Computed values

Sc<sub>2</sub>TiVO<sub>6</sub> (R3, #146) by r2SCAN+U → effective hole mass parallel to the ab plane 7.6 m_e, effective mass of holes in the c direction 4.2 m_e
SrAgNiF<sub>6</sub> (P2<sub>1</sub>/c, #14) by r2SCAN+U → hole mass along an axis tilted 10° from [10−1] 1.5 m_e, hole effective mass along the b axis 2.3 m_e, hole mass along an axis tilted 13° from [101] 9.2 m_e
CoFe3V2(PO4)6 (P1) by r2SCAN+U → effective mass of holes at 14° to the ab-plane normal 23 m_e, hole mass along an axis tilted 20° from [1−10] 44 m_e
Ba<sub>2</sub>GaAlTe<sub>5</sub> (Cmc2<sub>1</sub>, #36) by r2SCAN+rVV10 → hole eff. mass (a direction) 0.26 m_e, effective mass of holes in the c direction 1.3 m_e, hole effective mass along the b axis 2.0 m_e
orthorhombic BaBr<sub>2</sub> by r2SCAN+rVV10 → hole effective mass along the b axis 1.6 m_e, hole eff. mass (a direction) 1.7 m_e, effective mass of holes in the c direction 3.9 m_e
Mg<sub>2</sub>PaNpO<sub>8</sub> (Cmmm, #65) by r2SCAN → hole eff. mass (a direction) 0.52 m_e, effective mass of holes in the c direction 6.8 m_e
Cs3NaPb4 (Cmcm) by r2SCAN → hole eff. mass (a direction) 0.19 m_e, effective mass of holes in the c direction 3.1 m_e, hole effective mass along the b axis 12 m_e
Tm<sub>6</sub>ReO<sub>12</sub> (R-3, #148) by r2SCAN → effective hole mass parallel to the ab plane 19 m_e, effective mass of holes in the c direction 4.7 m_e
Cs<sub>2</sub>Co<sub>2</sub>PtSe<sub>4</sub> (Fmmm, #69) by r2SCAN+rVV10 → hole effective mass along the b axis 2.5 m_e, hole eff. mass (a direction) 6.2 m_e, effective mass of holes in the c direction 38 m_e
CsBaP<sub>3</sub> (C2/m, #12) by r2SCAN+rVV10 → hole band mass in a direction inclined at 18° to [001] 1.5 m_e, m<sub>h</sub> at 18° to the (100) plane normal 7.4 m_e, hole effective mass along the b axis 14 m_e
LiSrGdS<sub>3</sub> (C2/m, #12) by r2SCAN → hole mass along an axis tilted 18° from [101] 0.73 m_e, hole mass along an axis tilted 20° from [10−1] 2.6 m_e, hole effective mass along the b axis 5.0 m_e
Cs<sub>2</sub>Ag<sub>2</sub>SrBr<sub>6</sub> (C2/m, #12) by r2SCAN+rVV10 → hole effective mass along the b axis 0.81 m_e, hole mass along an axis tilted 3° from [10−1] 1.4 m_e, effective mass of holes at 23° to the ab-plane normal 6.5 m_e
LiCaP<sub>3</sub>O<sub>9</sub> (P-1, #2) by r2SCAN → hole mass m<sub>h</sub> at 17° off the b-axis 5.5 m_e, m<sub>h</sub> at 23° to the (100) plane normal 9.1 m_e, effective mass of holes at 16° to the ab-plane normal 30 m_e
Sr<sub>2</sub>ScCrO<sub>6</sub> (C2/m, #12) by r2SCAN+U → m<sub>h</sub> at 2° to the (100) plane normal 1.7 m_e, hole effective mass along the b axis 3.0 m_e, hole band mass in a direction inclined at 2° to [001] 4.8 m_e
BaRh<sub>2</sub>(P<sub>2</sub>O<sub>7</sub>)<sub>2</sub> (P-1, #2) by r2SCAN → hole effective mass along the b axis 2.0 m_e, hole band mass in a direction inclined at 8° to [001] 8.6 m_e
InWO<sub>4</sub> (P2<sub>1</sub>/c, #14) by r2SCAN+U → hole effective mass along the b axis 1.7 m_e, effective mass of holes at 10° to the ab-plane normal 2.9 m_e, hole effective mass at 10 degrees from the crystallographic a direction 4.8 m_e